Calculated properties

formula  space group  case  method  remark  defect formation energy at mid-gap [eV]
lead bromide iodide  Pnma, orthorhombic  Tm incorporated on the Pb sublattice, under the most favorable growth conditions for the defect  r2SCAN+rVV10 with HSE06 band edges  further charges may be stable  0.58